According to r2SCAN+rVV10, Rb2NpI4Br2 [C2/m] has a ΔE_hull of 4 meV/atom, a cohesive energy of 3.29 eV atom⁻¹ and a crystal density of 4.84 g/cm³.

At the r2SCAN level, Y5Hf3N8 [R-3m] shows a calculated band gap with SOC of 0.00 eV.